DFT results

* Pnma Sr$_{2}$Si(001)/Cmcm Ta$_{3}$N$_{5}$(001) heterojunction: r2SCAN+rVV10 with HSE06 band edges barrier height for holes going from Sr$_{2}$Si to Ta$_{3}$N$_{5}$ 2.03 eV, barrier height for electrons going from Ta$_{3}$N$_{5}$ to Sr$_{2}$Si 0.584 eV
* Fdd2 PtF$_{4}$(100)/R$\bar{3}$c Al$_{2}$O$_{3}$(0001) heterojunction: r2SCAN+rVV10 with HSE06 band edges barrier height for holes going from PtF$_{4}$ to Al$_{2}$O$_{3}$ -1.03 eV, barrier height for electrons going from Al$_{2}$O$_{3}$ to PtF$_{4}$ -5.92 eV
* I4/mmm SnF4(001) on I41/a BaWO4(001): r2SCAN+rVV10 with HSE06 band edges barrier height for holes going from SnF$_{4}$ to BaWO$_{4}$ -4.48 eV, barrier height for electrons going from BaWO$_{4}$ to SnF$_{4}$ -5.15 eV
* Amm2 BaTiO$_{3}$(100)/P4$_{2}$/nmc ZrO$_{2}$(001) heterojunction: r2SCAN+rVV10 with HSE06 band edges barrier height for holes going from BaTiO$_{3}$ to ZrO$_{2}$ 0.91 eV, barrier height for electrons going from ZrO$_{2}$ to BaTiO$_{3}$ -1.27 eV
* Pna2$_{1}$ MgGeN$_{2}$(010)/P$\bar{3}$1m SrSb$_{2}$O$_{6}$(10$\bar{1}$2) heterojunction: r2SCAN+rVV10 with HSE06 band edges barrier height for holes going from MgGeN$_{2}$ to SrSb$_{2}$O$_{6}$ 2.48 eV, barrier height for electrons going from SrSb$_{2}$O$_{6}$ to MgGeN$_{2}$ 1.80 eV
* R$\bar{3}$m RbLaO$_{2}$(10$\bar{1}$4)/Pnma Sr$_{2}$Ge(001) heterojunction: r2SCAN+rVV10 with HSE06 band edges barrier height for holes going from RbLaO$_{2}$ to Sr$_{2}$Ge -3.10 eV, barrier height for electrons going from Sr$_{2}$Ge to RbLaO$_{2}$ 0.86 eV
* Pm-3m SrZrO3(100) on P-4m2 InGaP2(100) [zincblende (110)], fit 3: r2SCAN+rVV10 with HSE06 band edges barrier height for holes going from SrZrO$_{3}$ to InGaP$_{2}$ -2.33 eV, barrier height for electrons going from InGaP$_{2}$ to SrZrO$_{3}$ 0.740 eV
* Pmc2$_{1}$ AlInN$_{2}$(010) [wurtzite (10-10)]/Fm$\bar{3}$m LaN(100) heterojunction: r2SCAN+rVV10 with HSE06 band edges barrier height for holes going from AlInN$_{2}$ to LaN -1.07 eV, barrier height for electrons going from LaN to AlInN$_{2}$ 0.80 eV
* P$\bar{4}$m2 CdZnTe$_{2}$(100) [zincblende (110)]/P6$_{3}$/mmc Na$_{3}$As(0001) heterojunction: r2SCAN+rVV10 with HSE06 band edges barrier height for holes going from CdZnTe$_{2}$ to Na$_{3}$As -0.80 eV, barrier height for electrons going from Na$_{3}$As to CdZnTe$_{2}$ 0.01 eV
* P4/nmm BiOCl(001) on Cmm2 V2MoO8(100): r2SCAN+rVV10 with HSE06 band edges barrier height for holes going from BiOCl to V$_{2}$MoO$_{8}$ -1.04 eV, barrier height for electrons going from V$_{2}$MoO$_{8}$ to BiOCl 0.377 eV
* Cmce FeSi$_{2}$(010)/C2/c Y$_{2}$SiO$_{5}$(11$\bar{1}$) heterojunction: r2SCAN+rVV10 with HSE06 band edges barrier height for holes going from FeSi$_{2}$ to Y$_{2}$SiO$_{5}$ 4.12 eV, barrier height for electrons going from Y$_{2}$SiO$_{5}$ to FeSi$_{2}$ -0.81 eV
* F$\bar{4}$3m GaSb(111)B/R$\bar{3}$ BiI$_{3}$(01$\bar{1}$2) heterojunction, lattice match 2: r2SCAN+rVV10 with HSE06 band edges barrier height for holes going from GaSb to BiI$_{3}$ 1.73 eV, barrier height for electrons going from BiI$_{3}$ to GaSb 0.346 eV
* P-3m1 Li2CeP2(0001) on P63/mmc YSF(0001): r2SCAN+rVV10 with HSE06 band edges barrier height for holes going from Li$_{2}$CeP$_{2}$ to YSF 1.62 eV, barrier height for electrons going from YSF to Li$_{2}$CeP$_{2}$ -0.481 eV
* F$\bar{4}$3m YNiSb(110)/I4$_{1}$/amd HfSiO$_{4}$(101) heterojunction: r2SCAN+rVV10 with HSE06 band edges barrier height for holes going from YNiSb to HfSiO$_{4}$ 4.51 eV, barrier height for electrons going from HfSiO$_{4}$ to YNiSb -2.38 eV
* P$\bar{4}$m2 InGaAs$_{2}$(100) [zincblende (110)]/Pm$\bar{3}$m CsBr(110) heterojunction: r2SCAN+rVV10 with HSE06 band edges barrier height for holes going from InGaAs$_{2}$ to CsBr 2.90 eV, barrier height for electrons going from CsBr to InGaAs$_{2}$ -2.10 eV
* P-3m1 MgBr2(0001) on Amm2 BaTiO3(100): r2SCAN+rVV10 with HSE06 band edges barrier height for holes going from MgBr$_{2}$ to BaTiO$_{3}$ -0.62 eV, barrier height for electrons going from BaTiO$_{3}$ to MgBr$_{2}$ 1.33 eV
* Fm$\bar{3}$m Li$_{2}$O(111)/Fd$\bar{3}$m MgAl$_{2}$O$_{4}$(111) heterojunction: r2SCAN+rVV10 with HSE06 band edges barrier height for holes going from Li$_{2}$O to MgAl$_{2}$O$_{4}$ 0.69 eV, barrier height for electrons going from MgAl$_{2}$O$_{4}$ to Li$_{2}$O 0.09 eV
* Fm-3m SrF2(110) on Pnma K2SO4(100), fit 2: r2SCAN+rVV10 with HSE06 band edges barrier height for holes going from SrF$_{2}$ to K$_{2}$SO$_{4}$ -1.73 eV, barrier height for electrons going from K$_{2}$SO$_{4}$ to SrF$_{2}$ -0.240 eV
* I4/mmm Ba$_{3}$In$_{2}$O$_{6}$(001)/Fd$\bar{3}$m Ge(100) heterojunction: r2SCAN+rVV10 with HSE06 band edges barrier height for holes going from Ba$_{3}$In$_{2}$O$_{6}$ to Ge -2.83 eV, barrier height for electrons going from Ge to Ba$_{3}$In$_{2}$O$_{6}$ -1.38 eV
* R$\bar{3}$m KPrO$_{2}$(10$\bar{1}$4)/Pbcn BiVO$_{4}$(010) heterojunction: r2SCAN+rVV10 with HSE06 band edges (remark: 4f levels left out) barrier height for holes going from KPrO$_{2}$ to BiVO$_{4}$ 0.99 eV, barrier height for electrons going from BiVO$_{4}$ to KPrO$_{2}$ 2.46 eV
* Cmcm CaPtO$_{3}$(010)/Pnma GeSe(100) heterojunction: r2SCAN+rVV10 with HSE06 band edges barrier height for holes going from CaPtO$_{3}$ to GeSe -1.31 eV, barrier height for electrons going from GeSe to CaPtO$_{3}$ 0.463 eV
* Fm-3m LiH(100) on Fd-3m Si(100), fit 3: r2SCAN+rVV10 with HSE06 band edges barrier height for holes going from LiH to Si -2.03 eV, barrier height for electrons going from Si to LiH 0.816 eV
* P4/nmm LaOF(001)/Pnnm FeAs$_{2}$(101) heterojunction: r2SCAN+rVV10 with HSE06 band edges barrier height for holes going from LaOF to FeAs$_{2}$ -2.26 eV, barrier height for electrons going from FeAs$_{2}$ to LaOF 2.81 eV
* P$\bar{4}$m2 InGaAs$_{2}$(001) [zincblende (100)]/F$\bar{4}$3m CdSe(100) heterojunction, lattice match 4: r2SCAN+rVV10 with HSE06 band edges (remark: not checked against measurements) barrier height for holes going from InGaAs$_{2}$ to CdSe 0.63 eV, barrier height for electrons going from CdSe to InGaAs$_{2}$ -0.20 eV
* I-42d ZnGeAs2(101) on I-42d ZnSiAs2(101), fit 2: r2SCAN+rVV10 with dielectric-dependent hybrid r2SCAN band edges (remark: not checked against measurements) barrier height for holes going from ZnGeAs$_{2}$ to ZnSiAs$_{2}$ 0.28 eV, barrier height for electrons going from ZnSiAs$_{2}$ to ZnGeAs$_{2}$ -0.52 eV
* P-3m1 MgBe2N2(0001) on Fm-3m Li2O(111): r2SCAN+rVV10 with HSE06 band edges barrier height for holes going from MgBe$_{2}$N$_{2}$ to Li$_{2}$O 0.56 eV, barrier height for electrons going from Li$_{2}$O to MgBe$_{2}$N$_{2}$ -0.68 eV
* Fm$\bar{3}$m BaS(100)/Cmcm MgTi$_{2}$O$_{5}$(110) heterojunction: r2SCAN+rVV10 with HSE06 band edges barrier height for holes going from BaS to MgTi$_{2}$O$_{5}$ 1.93 eV, barrier height for electrons going from MgTi$_{2}$O$_{5}$ to BaS 0.549 eV
* F-43m BeTe(110) on F-43m GaP(110): r2SCAN+rVV10 with dielectric-dependent hybrid r2SCAN band edges barrier height for holes going from BeTe to GaP 0.27 eV
* P6$_{3}$/mmc MoS$_{2}$(0001)/P$\bar{3}$m1 ZrS$_{2}$(0001) heterojunction: r2SCAN+rVV10 with HSE06 band edges barrier height for holes going from MoS$_{2}$ to ZrS$_{2}$ 1.04 eV, barrier height for electrons going from ZrS$_{2}$ to MoS$_{2}$ 0.81 eV
* Fm$\bar{3}$m NaCl(100)/F$\bar{4}$3m GaSb(100) heterojunction: r2SCAN+rVV10 with HSE06 band edges barrier height for holes going from NaCl to GaSb -3.81 eV, barrier height for electrons going from GaSb to NaCl 2.26 eV
* Fdd2 Sr3P4(100) on R3m GeTe(11-20): r2SCAN+rVV10 with HSE06 band edges barrier height for holes going from Sr$_{3}$P$_{4}$ to GeTe -1.13 eV, barrier height for electrons going from GeTe to Sr$_{3}$P$_{4}$ -0.336 eV
* Ibam SiS2(010) on Cm InGa3N4(010) [wurtzite (11-20)]: r2SCAN+rVV10 with HSE06 band edges barrier height for holes going from SiS$_{2}$ to InGa$_{3}$N$_{4}$ -1.58 eV, barrier height for electrons going from InGa$_{3}$N$_{4}$ to SiS$_{2}$ 0.113 eV